DFT results

HgCd3In8Se16 (P-4); r²SCAN+rVV10; magnetic moment per formula unit: 0.00 μB
cubic Cr4 Cu1 Se8 Zn1 (F-43m, No. 216); LDA; magnetic moment per formula unit: 10.9 μB
cubic Mg1 Pm1 (Pm-3m, No. 221); r²SCAN (remark: 4f moments left out); magnetic moment per formula unit: 0.00 μB
tetragonal Co3 Fe1 Mn1 Ni3 (P4mm, No. 99); rSCAN (remark: another spin order may be lower); magnetic moment per formula unit: 13.69 μB
CsTiICl2 (P4/mmm); PBE (remark: another spin order may be lower); magnetic moment per formula unit: 2.0 μB
D019 WCo3; r²SCAN (remark: other calculations of this phase find no net moment); magnetic moment per formula unit: 1.71 μB
ScMnFeGe (F-43m); r²SCAN; magnetic moment per formula unit: 4.26 μB
orthorhombic Cr1 F4 K1 (Cmcm, No. 63); r²SCAN+U; magnetic moment per formula unit: 0.00 μB
Cs2CuFeCl6 (Imm2); r²SCAN; magnetic moment per formula unit: 0.00 μB
CuInP2Se6 (P-31c); r²SCAN+rVV10; magnetic moment per formula unit: 0.00 μB
tetragonal Ca2 Mo1 N4 Zn1 (I-4, No. 82); r²SCAN; magnetic moment per formula unit: 0.00 μB
monoclinic Ca2 Cl8 Fe1 Pb1 (P2/m, No. 10); r²SCAN+U+rVV10; magnetic moment per formula unit: 0.00 μB
tetragonal As1 Ba1 F1 Mn1 (P4/nmm, No. 129); r²SCAN; magnetic moment per formula unit: 0.00 μB
K2HfNiAs2 (P-4m2); r²SCAN+rVV10; magnetic moment per formula unit: 0.00 μB
tetragonal Co2 Mg1 Sc3 (P4/mmm, No. 123); r²SCAN (remark: doubtful: two programs disagree under PBEsol); magnetic moment per formula unit: 1.07 μB
orthorhombic B1 N5 Sc4 (Cmcm, No. 63); r²SCAN; magnetic moment per formula unit: 0.00 μB